SmRhP (I41md) / DFT-r2SCAN (remark: other calculations of this phase find no net moment) / total spin moment: 5.40 μB/formula unit
In3AlO6 (R3) / DFT-HSE06 / total spin moment: 0.00 μB/formula unit
InGdTeSe (R3m, #160) / r2SCAN+rVV10 / total spin moment: 0.00 μB/formula unit
MgLi14O8 (Imm2, #44) / DFT-r2SCAN / total spin moment: 0.00 μB/formula unit
cubic antiperovskite Sr3GeO / r2SCAN+rVV10 / total spin moment: 0.00 μB/formula unit
VZnO2 (R-3m, #166) / DFT-r2SCAN / total spin moment: 0.00 μB/formula unit
CdPt (P4/mmm, #123) / DFT-r2SCAN / total spin moment: 0.00 μB/formula unit
BiNaSe2 (C2/c, #15) / r2SCAN+rVV10 / total spin moment: 0.00 μB/formula unit